[MACE-MPA-0 (machine-learned potential)] Ba2WO5 [C2/c]: unit cell volume (Z = 4) = 550.7 Å³, volume per atom = 17.21 Å³
[GFN1-xTB (tight binding)] C2N2NbTi3 [I4/mmm, No. 139]: unit-cell volume (Z = 2) = 144.8 Å³
[DFT (r2SCAN)] RuY2Zn16 [R3m, No. 160]: unit-cell volume (hexagonal axes) = 879.5 Å³, number of formula units Z = 3
[DFT (r2SCAN)] ZrPd7Al2 [I4/mmm]: unit cell volume = 320.8 Å³, number of formula units Z = 2
[PET-OMAD-S (machine-learned potential)] Au6Ga3Nb2Ta [Cmmm, No. 65]: unit-cell volume = 400.9 Å³, number of formula units Z = 2, volume per atom = 16.71 Å³
[MACE-MPA-0+D3(BJ) (machine-learned potential)] H2MgMoO5 [P-1, No. 2]: cell volume V = 218.5 Å³, number of atoms in the cell = 18
[DFT (r2SCAN)] Nb6InSb [Pm-3]: cell volume V (8 atoms) = 148.6 Å³
[r2SCAN+rVV10] I3LiNa2 [Immm, No. 71]: conventional cell volume = 368.4 Å³, number of atoms in the cell = 12, volume per atom = 30.70 Å³
[r2SCAN+D3(BJ)-ATM] CdNa2S4Sn [I-4, No. 82]: cell volume V (16 atoms) = 417.1 Å³
[DFT (PBEsol)] CdCsDySe3 [Cmcm, No. 63]: volume of the conventional unit cell (24 atoms) = 731.5 Å³
[DFT (r2SCAN)] LaPt4Sn2Y [P-6m2, No. 187]: volume of the unit cell = 169.1 Å³, number of atoms in the cell = 8, volume per atom = 21.14 Å³
[DFT (PBEsol)] B2NP [P-4m2, No. 115]: cell volume V (4 atoms) = 34.44 Å³
[B3PW91] In2B2AsP3 [Pm]: conventional cell volume (8 atoms) = 146.7 Å³, volume per atom = 18.34 Å³
[DFT (r2SCAN)] Hg3SSe2 [Cc]: volume of the unit cell = 683.1 Å³, number of atoms in the cell = 24
[DFT (PBEsol)] Ca2FeN2 [C2/m, No. 12] (remark: not the ground state): unit-cell volume = 294.8 Å³, number of formula units Z = 4
[DFT (r2SCAN)] Rb [Im-3m, No. 229]: conventional cell volume (2 atoms) = 189.7 Å³
[hybrid DFT (HSE06)] NiB [P21/m]: conventional cell volume (4 atoms) = 31.33 Å³
[DFT (r2SCAN)] Ba2MoN5Nb [Cmc2_1, No. 36]: unit cell volume (Z = 4) = 603.4 Å³
[DFT (r2SCAN)] As2Co3Mn5 [P4_2/mmc, No. 131]: cell volume V = 265.6 Å³, number of formula units Z = 2, volume per atom = 13.28 Å³
[DFT (r2SCAN)] Al7GaS14Sr2 [P1, No. 1]: unit cell volume = 586.2 Å³, number of atoms in the cell = 24
[hybrid DFT (HSE06)] CuZn7Ni8O16 [C2/m]: volume of the conventional unit cell (64 atoms) = 603.5 Å³
[r2SCAN+rVV10] Mo2Se5 [C2/m, No. 12]: unit cell volume = 1836 Å³, number of atoms in the cell = 84, volume per atom = 21.86 Å³
[DFT (PBE)] RbKF2 [P4/mmm]: volume of the conventional unit cell (4 atoms) = 87.77 Å³
[PET-MAD-S 1.6 (machine-learned potential)] In3La [Pm-3m, No. 221]: cell volume V (Z = 1) = 106.4 Å³
[DFT (r2SCAN)] CCaO3 [P6_322, No. 182]: conventional cell volume (Z = 2) = 123.9 Å³
[SevenNet-0 (machine-learned potential)] CrB-type SiY: volume of the unit cell (8 atoms) = 174.2 Å³
[DFT (r2SCAN)] Nb5W2 [R-3m]: unit cell volume (hexagonal axes) = 363.4 Å³, number of formula units Z = 3
[SevenNet-l3i5 (machine-learned potential)] BiPb2S6Ta [C2/m, No. 12]: cell volume = 511.9 Å³, number of atoms in the cell = 20
[MACE-MPA-0 (machine-learned potential)] Cl6GeK2 [I4/m, No. 87]: volume of the unit cell (Z = 2) = 517.0 Å³
[rev-vdW-DF2] 1T-MoS2 [P-3m1, No. 164]: volume of the unit cell = 52.87 Å³, number of formula units Z = 1
[DFT (PBEsol)] Fe3Sn [Fm-3m]: unit cell volume (Z = 4) = 206.9 Å³
[SevenNet-l3i5 (machine-learned potential)] CdK2S4Sn [I-42m, No. 121]: cell volume = 429.4 Å³, number of atoms in the cell = 16, volume per atom = 26.84 Å³